Computed values

- TiMn2 Laves phase: SevenNet-0 (machine-learned potential) volume of the conventional unit cell (Z = 4) 152.1 Å³
- Sn5PbSe8 (space group C2/m, no. 12): rVV10 volume of the conventional unit cell (28 atoms) 787.1 Å³
- Pd4AgB (space group Immm, no. 71): r2SCAN meta-GGA volume of the conventional unit cell (24 atoms) 339.8 Å³
- In2Ga2P3Sb (space group Pm, no. 6): GGA-PBE volume of the conventional unit cell 205.4 Å³, number of formula units Z 1
- Lu2ScAlO6 (space group P-6m2): GGA-PBE volume of the conventional unit cell (Z = 1) 125.2 Å³
- Rb2PtAs (space group Cmcm): r2SCAN+rVV10 volume of the conventional unit cell (16 atoms) 468.8 Å³, volume per atom 29.30 Å³
- Hf2Ti2P5 (space group C2/m, no. 12): rVV10 volume of the conventional unit cell 335.0 Å³, number of atoms in the cell 18
- SrCu2O3 (space group Cmmm, no. 65): GGA-PBEsol volume of the conventional unit cell (12 atoms) 156.1 Å³
- Rb3Ta2AsS11 (space group Cc, no. 9): MS2 volume of the conventional unit cell 1842 Å³, number of atoms in the cell 68
- CrSO4 (space group C2/c, no. 15): mBEEF volume of the conventional unit cell (Z = 4) 339.1 Å³
- Nb3WIr2Pt6 (space group Pmm2, no. 25): GGA-PBEsol volume of the conventional unit cell 182.8 Å³, number of formula units Z 1
- Se (space group Pm-3m, no. 221): GGA-PBEsol volume of the conventional unit cell 21.65 Å³, number of atoms in the cell 1
- Hf4NiAs (space group P4/mcc, no. 124): GGA-PBEsol volume of the conventional unit cell 217.0 Å³, number of atoms in the cell 12
- MoGeC2 (space group P3m1, no. 156): r2SCAN meta-GGA volume of the conventional unit cell (8 atoms) 98.83 Å³, volume per atom 12.35 Å³
- Ba2ZnAs2S6 (space group P2_1, no. 4): optB86b-vdW volume of the conventional unit cell (Z = 2) 596.6 Å³, volume per atom 27.12 Å³
- Hg7Se2Te5 (space group R3m, no. 160): r2SCAN meta-GGA volume of the conventional unit cell (hexagonal axes, 42 atoms) 1418 Å³
- Mg2GeO4 (space group Fd-3m, no. 227): TM volume of the conventional unit cell (56 atoms) 564.0 Å³, volume per atom 10.07 Å³
- Ta3In2Se6 (space group R32): GGA-PBEsol volume of the conventional unit cell (hexagonal axes, Z = 3) 755.8 Å³, volume per atom 22.90 Å³
- α-quartz GeO2 (space group P3221): GGA-PBEsol volume of the conventional unit cell 122.0 Å³, number of formula units Z 3
- Ga3AlSb4 (space group P-4m2): DFT-LDA volume of the conventional unit cell 222.4 Å³, number of atoms in the cell 8, volume per atom 27.80 Å³
- Li3Al2 (space group R-3m): r2SCAN meta-GGA volume of the conventional unit cell (hexagonal axes, Z = 3) 242.7 Å³
- Zr2NbCN2 (space group Pm, no. 6): MACE-MPA-0 (machine-learned potential) volume of the conventional unit cell 77.21 Å³, number of formula units Z 1, volume per atom 12.87 Å³
- CaSi2Al2 (space group P4/nmm): GGA-PBEsol volume of the conventional unit cell (Z = 2) 195.8 Å³
- Y2AcS4 (space group Cmcm, no. 63): r2SCAN meta-GGA volume of the conventional unit cell 694.7 Å³, number of formula units Z 4, volume per atom 24.81 Å³